When CsNa2SbSe4 [I-42m, #121] is calculated with DFT (r2SCAN), the formation energy is -0.95 eV per atom.